Computed values

Formula  Space group  Functional  Remark  ε(0)
Sr2H3Br  P-3m1  r2SCAN+D3(BJ)  -  10.1
Ba3STe2  P-3m1  DFT (PBEsol)  -  13.8
SrCaB4C4  I422  DFT (PBEsol)  doubtful  21.7
BaCaAg2As2  P-3m1  r2SCAN and r2SCAN+rVV10  -  35.3